Calculated properties

At the PBEsol level, Ba2HFBr2 (P-4m2) shows a bulk modulus of 39 GPa.
According to r2SCAN with HSE06 band edges, a Sc-on-Te antisite defect in scandium tellurate (P4_2/mnm) (in the growth that favours it most) has a formation energy with Fermi level in mid gap of 3.04 eV.
According to r²SCAN, FrLiCdO2 (C2/m) has an electron density of states mass of 0.28 m_e, an effective density of conduction states at 300 K of 3.8e+18 per cm³, a distance to the next conduction band of 1.63 eV, a hole mass of 2.7 m_e, a hole density of states mass of 4.4 m_e and an effective density of valence states at 300 K of 2.3e+20 per cm³.
According to HISS, a neutral Se monovacancy (next to 2 Cu and 2 Rh) in Cu2RhSe4 (P2/m) (28-atom cell) has a density of states within about 0.4 eV of the Fermi level of 0.304 states/eV per atom.